Calculations on Pd incorporated on the Ni sublattice (Pd_Ni) (site 2 of 2) in Al4CuNi2 [#12] (25% Pd) with DFT-PBEsol yield a lattice parameter along the a axis of 4.040 Å, a length of lattice vector b of 4.042 Å, a c of 22.97 Å, an average nearest-neighbor distance at the 8-coordinate dopant site of 2.641 Å and a per-atom volume change ΔV/V0 of 2.711 %. Calculations on BiAsSe [#62] (at 300 K) with r2SCAN+rVV10 yield a median speed of heat-carrying phonons along the lowest-κ direction of 1.0 km s⁻¹ and a median τ of heat-carrying phonons along the direction of lowest κ of 33 ps. Calculations on ordered Cd0.75Zn0.25Te [#38] (-3% uniaxial strain along [100]) with PBE0-1/3 yield a lowest zone-center optical phonon frequency (negative if imaginary) of 30.99 cm⁻¹. Calculations on Pnma SrZrO3(001) on Pnma CaZrO3(001), fit 3 with r2SCAN+rVV10 yield a work of separation (WoS) of 2.97 J m⁻², a shortest distance across the interface of 2.09 Å and a dipole potential step across the interface of 0.147 eV.